Calculated properties

rutile tin dioxide [P4₂/mnm] by PBE+D3(BJ) → volume of the unit cell (6 atoms) 74.29 Å³, volume per atom 12.38 Å³
RuAl2 [P4/mmm] by DFT (LDA) → volume of the unit cell (3 atoms) 48.55 Å³
CuRu₄Nb₃ [I4/mmm] by hybrid DFT (HSE06) → volume of the unit cell (Z = 2) 237.9 Å³
hafnium germanate (HfGeO₄) [Cmmm] by DFT (PBEsol) → volume of the unit cell (Z = 2) 131.1 Å³
HfPd4Zn [F-43m] by vdW-DF-C09 → volume of the unit cell (24 atoms) 383.6 Å³
MoGeSi [I4mm] by DFT (r2SCAN) → volume of the unit cell 85.13 Å³, number of formula units Z 2
InCoPtSc [F4̄3m] by PET-OMat-S (machine-learned potential) → volume of the unit cell (Z = 4) 267.2 Å³
V₂RuO₇ [C2/c] by r2SCAN+rVV10 → volume of the unit cell 403.2 Å³, number of formula units Z 4, volume per atom 10.08 Å³